{"formula": "orthorhombic ZnAuGe2 (zinc gold germanide)", "sg": "#31", "xc": "PET-OMAD-S (machine-learned potential)", "remark": "doubtful: it relaxed to a cell whose proportions differ from the given one's by over 8%", "unit cell volume (8 atoms) [Å³]": 142.7}
{"formula": "α-germanium", "xc": "GFN1-xTB (tight binding)", "unit cell volume [Å³]": 195.0, "number of atoms in the cell": 8}
{"formula": "orthorhombic ThO2 (thorium oxide)", "sg": "#62", "xc": "PBEsol", "volume of the unit cell [Å³]": 160.8, "number of formula units Z": 4, "volume per atom [Å³]": 13.40}
{"formula": "tetragonal Sr-Ti-Ir compound SrTi2Ir2", "sg": "#139", "xc": "r2SCAN", "conventional cell volume (10 atoms) [Å³]": 201.8, "volume per atom [Å³]": 20.18}
{"formula": "triclinic SrPS4", "sg": "#2", "xc": "r2SCAN+rVV10", "unit cell volume [Å³]": 297.6, "number of atoms in the cell": 12}
{"formula": "Ba3As2S8", "sg": "C2", "xc": "r2SCAN", "unit cell volume (26 atoms) [Å³]": 711.1}
{"formula": "orthorhombic LiNi2F5 (lithium nickel fluoride)", "sg": "#63", "xc": "r2SCAN", "cell volume V [Å³]": 372.8, "number of atoms in the cell": 32}
{"formula": "tetragonal Er-Pt-In compound Er2Pt2In", "sg": "#127", "xc": "SevenNet-0 (machine-learned potential)", "cell volume [Å³]": 219.2, "number of formula units Z": 2}
{"formula": "CaAl", "sg": "P63/mmc", "xc": "BEEF-vdW", "cell volume V (8 atoms) [Å³]": 249.1}
{"formula": "tetragonal Ir-Ag compound Ir8Ag", "sg": "#139", "xc": "PBEsol", "unit cell volume (Z = 2) [Å³]": 264.6}
{"formula": "rhombohedral MgHgS2 (magnesium mercury sulfide)", "sg": "#160", "xc": "PET-MAD-S 1.6 (machine-learned potential)", "volume of the unit cell (hexagonal axes, 12 atoms) [Å³]": 292.5}
{"formula": "LiMgMnTe3", "sg": "Cm", "xc": "r2SCAN", "volume of the conventional unit cell [Å³]": 379.7, "number of formula units Z": 2}
{"formula": "orthorhombic Sr2InGaTe5 (strontium indium gallium telluride)", "sg": "#36", "xc": "r2SCAN+rVV10", "cell volume V [Å³]": 1176, "number of atoms in the cell": 36}
{"formula": "orthorhombic InAlB2As4", "sg": "#25", "xc": "AM05", "cell volume V [Å³]": 155.4, "number of atoms in the cell": 8}
{"formula": "trigonal Cu3Al2GaTe6 (copper aluminum gallium telluride)", "sg": "#157", "xc": "PBEsol", "conventional cell volume (Z = 1) [Å³]": 323.6}
{"formula": "cubic Pt-Cu-Al compound Pt3Cu3Al2", "sg": "#224", "xc": "PBE", "unit cell volume (Z = 2) [Å³]": 221.6}
{"formula": "rhombohedral TaHfCN", "sg": "#160", "xc": "PBEsol", "cell volume (hexagonal axes) [Å³]": 134.7, "number of formula units Z": 3, "volume per atom [Å³]": 11.22}
{"formula": "tetragonal Ba2Y2S5 (barium yttrium sulfide)", "sg": "#139", "xc": "r2SCAN", "conventional cell volume (Z = 2) [Å³]": 546.5}
{"formula": "orthorhombic La-Sc-Pd-Ga compound La2ScPdGa", "sg": "#65", "xc": "r2SCAN", "volume of the conventional unit cell [Å³]": 521.0, "number of atoms in the cell": 20}
{"formula": "orthorhombic SiC (carborundum)", "sg": "#44", "xc": "PBEsol", "cell volume V [Å³]": 185.4, "number of formula units Z": 8}
{"formula": "cubic Sc-Ni-Cu-Zn compound ScNiCuZn", "sg": "#216", "xc": "PET-OMat-S (machine-learned potential)", "unit-cell volume (Z = 4) [Å³]": 228.4, "volume per atom [Å³]": 14.27}
{"formula": "orthorhombic NaLi2AgI4 (sodium lithium silver iodide)", "sg": "#39", "xc": "PBEsol", "unit-cell volume [Å³]": 1114, "number of atoms in the cell": 32}
{"formula": "monoclinic MgZnO2 (magnesium zinc oxide)", "sg": "#8", "xc": "PET-OMat-S (machine-learned potential)", "unit cell volume [Å³]": 196.9, "number of formula units Z": 4}
{"formula": "Fr2RbGdF6", "sg": "Fm-3m", "xc": "r2SCAN", "conventional cell volume [Å³]": 936.4, "number of atoms in the cell": 40}
{"formula": "cubic Hf2Mn6B (hafnium manganese boride)", "sg": "#225", "xc": "vdW-DF2", "unit cell volume [Å³]": 495.4, "number of formula units Z": 4}
{"formula": "hexagonal HfN (hafnium mononitride)", "sg": "#194", "xc": "PET-MAD-S 1.6 (machine-learned potential)", "unit cell volume [Å³]": 45.99, "number of formula units Z": 2, "volume per atom [Å³]": 11.50}
{"formula": "WC-type niobium mononitride", "xc": "PBE", "unit cell volume (2 atoms) [Å³]": 21.73}
{"formula": "cubic Mn-V-Al compound Mn2VAl", "sg": "#225", "xc": "r2SCAN", "volume of the conventional unit cell (16 atoms) [Å³]": 221.9, "volume per atom [Å³]": 13.87}
{"formula": "tetragonal La-Sc-Al compound LaScAl", "sg": "#129", "xc": "r2SCAN", "conventional cell volume [Å³]": 159.6, "number of formula units Z": 2}
{"formula": "monoclinic Na3Cu4S4 (sodium copper sulfide)", "sg": "#10", "xc": "r2SCAN+rVV10", "unit cell volume [Å³]": 189.8, "number of atoms in the cell": 11, "volume per atom [Å³]": 17.25}
{"formula": "tetragonal Zn3SnTe4 (zinc tin telluride)", "sg": "#121", "xc": "r2SCAN", "volume of the conventional unit cell (Z = 2) [Å³]": 519.0}
{"formula": "cubic Ir-Cu-Al compound IrCuAl", "sg": "#216", "xc": "MS2", "volume of the unit cell (Z = 4) [Å³]": 177.7}